First-principles data

HSE06 with spin-orbit coupling where it matters, averaged at 300 K run on ZnIn2Te4 [I-4], carriers: both finished: average hole effective mass (HSE06) = 0.49 mₑ